DFT results

Calculations on AgCuMnF6 (No. 102) with HSE06 hybrid DFT yield a computed smallest direct band-gap energy Eg,dir of 1.49 eV.
Calculations on SmBiW2O9 (No. 62) (r2SCAN-optimized structure) with LC-ωPBE (remark: 4f levels left out) yield a computed smallest direct band-gap energy Eg,dir of 9.67 eV.
Calculations on wurtzite GaN (P63mc) with HSE06 hybrid DFT yield a computed smallest direct band-gap energy Eg,dir of 3.21 eV, a crystal density of 6.11 g/cm³ and a formation energy ΔEcp relative to the most competing phases of -554 meV per atom. Experimentally, it has a band gap of 3.39 eV (2H, 300 K) and a density of 6.15 g/cm³ (298 K).
With HSE06 hybrid DFT, we obtain for FrNiPdF5 (No. 74) a computed smallest direct band-gap energy Eg,dir of 3.16 eV and a computed energy gap including spin-orbit interaction of 3.12 eV.
With HSE06 hybrid DFT, we obtain for Ca2PtO4 (No. 65) a computed smallest direct band-gap energy Eg,dir of 3.43 eV, a computed energy gap including spin-orbit interaction of 3.17 eV and a computed smallest direct gap including spin–orbit coupling (SOC) of 3.47 eV.
Calculations on NiSb3O6 (Pbam) with r2SCAN+U+rVV10 yield a computed smallest direct band-gap energy Eg,dir of 2.59 eV.
With r2SCAN meta-GGA, we obtain for LaBi2O4At (P4/mmm) a computed smallest direct band-gap energy Eg,dir of 1.34 eV, a computed energy gap including spin-orbit interaction of 0.28 eV and a computed smallest direct gap including spin–orbit coupling (SOC) of 0.28 eV.
With HSE06 hybrid DFT, we obtain for LaNb2O6Cl (Pnma) a computed smallest direct band-gap energy Eg,dir of 4.15 eV and a computed energy gap including spin-orbit interaction of 4.14 eV.
With HSE06 hybrid DFT, we obtain for C4H6O3S2 (P21/c) a computed smallest direct band-gap energy Eg,dir of 4.18 eV and a computed energy gap including spin-orbit interaction of 4.18 eV.
Calculations on Hf3SnO8 (No. 3) with HSE06 hybrid DFT yield a computed smallest direct band-gap energy Eg,dir of 5.63 eV and a computed energy gap including spin-orbit interaction of 5.51 eV.
Calculations on CuCd2(PO4)2 (No. 2) with HSE06 hybrid DFT yield a computed smallest direct band-gap energy Eg,dir of 4.13 eV.
With HSE06 hybrid DFT, we obtain for C12H12I2N2Zn (C2/c) a computed smallest direct band-gap energy Eg,dir of 3.33 eV, a computed energy gap including spin-orbit interaction of 3.11 eV and a computed smallest direct gap including spin–orbit coupling (SOC) of 3.11 eV.
With HSE06 hybrid DFT, we obtain for CdS (No. 186) a computed smallest direct band-gap energy Eg,dir of 2.17 eV and a computed energy gap including spin-orbit interaction of 2.16 eV. In the lab, CdS (wurtzite, zincblende) shows a band gap of 2.42 eV (300 K, direct). In the lab, CdS (zincblende, F-43m) shows a band gap of 2.4 eV (300 K, direct).
Calculations on PdUSe3 (No. 62) with HSE06 hybrid DFT yield a computed smallest direct band-gap energy Eg,dir of 0.93 eV.
With HSE06 hybrid DFT, we obtain for SrCeInBr6 (No. 163) a computed smallest direct band-gap energy Eg,dir of 3.97 eV.
Calculations on GdNb6Cl18 (No. 148) with r2SCAN+rVV10 yield a computed smallest direct band-gap energy Eg,dir of 1.02 eV.
Calculations on Dy2(SO3)2(SO4)·2H2O (No. 15) with HSE06 hybrid DFT (remark: 4f levels left out) yield a computed smallest direct band-gap energy Eg,dir of 6.88 eV.
With r2SCANh, we obtain for TiPoO4 (No. 15) a computed smallest direct band-gap energy Eg,dir of 3.63 eV and a crystal density of 7.56 g/cm³.
With HSE06 hybrid DFT, we obtain for RbCuCl4 (No. 15) a computed smallest direct band-gap energy Eg,dir of 1.88 eV and a computed energy gap including spin-orbit interaction of 1.85 eV.
With HSE06 hybrid DFT, we obtain for C12H14N2NiO8 (No. 2) a computed smallest direct band-gap energy Eg,dir of 3.51 eV.
With HSE06 hybrid DFT, we obtain for AcH2F (P63/mmc) a computed smallest direct band-gap energy Eg,dir of 3.82 eV, a computed energy gap including spin-orbit interaction of 3.32 eV and a computed smallest direct gap including spin–orbit coupling (SOC) of 3.81 eV.
With HSE06 hybrid DFT, we obtain for V2S3 (No. 2) a computed smallest direct band-gap energy Eg,dir of 0.71 eV.
With r2SCANh, we obtain for KNOF2 (No. 62) a computed smallest direct band-gap energy Eg,dir of 4.81 eV, a crystal density of 2.28 g/cm³ and a formation energy ΔEcp relative to the most competing phases of 0 meV per atom.
Calculations on Ca3Fe2(SeO3)6 (No. 167) with r2SCAN+U yield a computed smallest direct band-gap energy Eg,dir of 2.49 eV.